Q: What does r2SCAN+rVV10 shifted to the HSE06 gap give for C2H5CuINS [P31c]?
A: The theoretical excess of the optical onset over the energy gap is 0.50 eV, the direct-transition absorption onset at α = 10 × 10⁴ cm⁻¹ is 3.58 eV, the α_dir(589 nm) is 0.00 per μm and the photovoltaic efficiency limit of a 0.5 μm film from direct optical transitions is 4.0 %.

Task: estimate the r2SCAN+rVV10 shifted to the HSE06 gap result for SnPb2S3 [Imm2].
Answer: theoretical excess of the optical onset over the energy gap 0.17 eV, direct-transition absorption onset at α = 10 × 10⁴ cm⁻¹ 1.46 eV, α_dir(589 nm) 28 per μm and photovoltaic efficiency limit of a 0.5 μm film from direct optical transitions 8.3 %

Q: What does r2SCAN shifted to the HSE06 gap give for Ag2Sr2SeSF2 [P4mm]?
A: The theoretical excess of the optical onset over the energy gap is 0.03 eV, the direct-transition absorption onset at α = 10 × 10⁴ cm⁻¹ is 3.79 eV, the α_dir(589 nm) is 0.00 per μm and the photovoltaic efficiency limit of a 0.5 μm film from direct optical transitions is 18.1 %.

Task: estimate the r2SCAN+U+rVV10 shifted to the HSE06 gap result for RbAgFeCl5 [C2/c].
Answer: theoretical excess of the optical onset over the energy gap 0.00 eV, direct-transition absorption onset at α = 10 × 10⁴ cm⁻¹ 1.94 eV, α_dir(589 nm) 9.1 per μm and photovoltaic efficiency limit of a 0.5 μm film from direct optical transitions 23.7 %